Computed values

Within HSEsol, LiSiP (Imm2) is found to have a unit cell volume (24 atoms) of 419.5 Å³.
Within rVV10, C6H6N2O5 (P21/c) is found to have a volume of the unit cell of 748.9 Å³, a number of formula units Z of 4 and a volume per atom of 9.854 Å³.
Within r2SCAN meta-GGA, NaPtGe (Pnma) is found to have a volume of the conventional unit cell (Z = 4) of 218.2 Å³.
Within DFT (PBEsol), TiSn2O4 (P42/mbc) is found to have a cell volume V (Z = 4) of 424.5 Å³ and a volume per atom of 15.16 Å³.